Computed values

| crystal | space group | case | functional | result |
|---|---|---|---|---|
| tetragonal ordered HgSe0.8Te0.2 | I-4m2 | uniaxial strain ∥ [001]: +2%, transverse dimensions constant | LDA | total energy per atom referenced to zero strain 2.242 meV/atom; uniaxial normal stress (compression negative) 1.218 GPa |
| wurtzite ZnTe | - | -3.6% biaxial strain parallel to (0001) | AM05 | total energy per atom referenced to zero strain 25.64 meV/atom |